YPdAl₂(0 1 0) surface in Cmcm, Y termination above 2 Al by DFT (r2SCAN) -> vacuum work function 2.94 eV
TaFeAs in Pnma, (100) surface, ending in Ta over Ta by DFT (r2SCAN) -> vacuum work function 4.23 eV
Sr2AgCuO4 in P4/mmm, (111) surface, ending in O over Sr2AgCuO2 by DFT (r2SCAN) -> vacuum work function 4.70 eV
Pd₈Ge₂Si(1 0 0) surface in C2/m by DFT (r2SCAN) -> vacuum work function 4.66 eV
NiIrP in Pnma, (201) surface, no spin by DFT (r2SCAN) -> vacuum work function 5.08 eV
Ti₅Sb(1 0 0) surface in Cmmm, d_slab = 12.0 Å by r²SCAN+SOC -> vacuum work function 3.91 eV
Ho₂Zn₁₇(011̄2) surface in R3̄m, 3 Zn termination above 3 Zn and Ho by DFT (r2SCAN) -> vacuum work function 4.20 eV
Ta₅RhPt₄(1 0 1) surface in P4/mmm, d_slab = 11.1 Å by hybrid DFT (HSE06) -> vacuum work function 4.60 eV
USi(0 1 0) surface in Pnma, d_slab = 3.5 Å by PBEsol+SOC -> vacuum work function 4.51 eV
Cr2AlC MAX phase in P63/mmc, (10-10) surface, no spin by DFT (LDA) -> vacuum work function 4.62 eV
YPt2Cu in I4/mmm, (100) surface, 6.1 Å film by r²SCAN+SOC -> vacuum work function 3.77 eV
K₂CoP(0 1 0) surface in Amm2 by DFT (PBEsol) -> vacuum work function 1.79 eV
Mo3Al2C in P4132, (001) surface, 5.1 Å film by DFT (r2SCAN) -> vacuum work function 4.20 eV
SbTeSe in C2/m, (100) surface, ending in Te over Se by r²SCAN+rVV10 -> vacuum work function 5.37 eV
Ba₃CuGa₂(0 1 0) surface in C2/c by DFT (r2SCAN) -> vacuum work function 1.88 eV
Ca₂Cu₂Al(3 1 0) surface in Immm by DFT (r2SCAN) -> vacuum work function 3.29 eV
ordered Ge₀.₇₅Si₀.₂₅(1 0 1) surface in P4̄m2, 2 Ge termination above GeSi by DFT (r2SCAN) -> vacuum work function 4.94 eV
Na₃Pt₇B₂(0001) surface in R3̄m by DFT (r2SCAN) -> vacuum work function 3.43 eV
Cr₂RhN(112̄0) surface in R3m, d_slab = 8.0 Å by SCAN+rVV10 -> vacuum work function 4.48 eV
Sm₂TaC₂N(011̄2) surface in P3̄m1 by DFT (r2SCAN) -> vacuum work function 3.04 eV
BaPtGa₃(1 0 1) surface in I4mm, a half-occupied layer of Ba termination above Ga and Ga by DFT (r2SCAN) -> vacuum work function 2.41 eV
UIrGa₅(1 0 0) surface in P4/mmm, 3 Ga termination above UIrGa₂ by DFT (r2SCAN) -> vacuum work function 4.71 eV
HfTiCu2Si4 in P4mm, (001) surface, ending in 2 Cu over Si and Ti by DFT (r2SCAN) -> vacuum work function 4.64 eV
Hf₅Al₂C₃(0001) surface in R3̄m, Al termination above Hf and C by DFT (r2SCAN) -> vacuum work function 4.27 eV
NiOsSb6 in C2/m, (10-1) surface, no spin by r²SCAN+rVV10 -> vacuum work function 4.55 eV
Co₃Si(303̄1) surface in P6₃/mmc by DFT (r2SCAN) -> vacuum work function 4.62 eV
Gd₂V₂O₇(3 3 1) surface in Fd3̄m, O termination above O, 2 Gd (out of Gd₃VO₄) and O by DFT (r2SCAN) -> vacuum work function 4.24 eV
FeSi-type MnSi(2 0 1) surface by DFT (r2SCAN) -> vacuum work function 4.42 eV
SrPt₄Ag(1 1 0) surface in F4̄3m, a half-occupied layer of Pt termination above SrPt₂Ag by DFT (r2SCAN) -> vacuum work function 4.20 eV
antiperovskite Mn3AgN in Pm-3m, (111) surface, ending in half a plane of N over Mn3Ag by DFT (r2SCAN) -> vacuum work function 4.47 eV
TiFe₄Sn(1 1 0) surface in F4̄3m, 2 Fe termination above TiFe₂Sn by DFT (r2SCAN) -> vacuum work function 3.75 eV
Sc₅AsSe₅(1 0 0) surface in C2/m, d_slab = 11.4 Å by DFT (LDA) -> vacuum work function 3.71 eV